Calculated properties

monoclinic YSiHBrF3 (space group #10) / DD-r2SCANH with spin-orbit coupling / DD-r²SCANH E_g(min. direct) − E_g(fundamental) 0.00 eV